DFT results

rhombohedral Mg₃Cd₂S₂Te₃ (space group R3m) was studied in PBEsol, where its cell volume (hexagonal axes, 30 atoms) equals 882.7 Å³. cubic GaNi₃ (space group Pm-3m) was studied in PBEsol, where its cell volume equals 43.95 Å³ and its number of formula units Z equals 1.